According to PBEsol+DMFT, HfTi2N (Cmmm) has an electronic heat capacity coefficient γ of 3.976 mJ/(mol K²).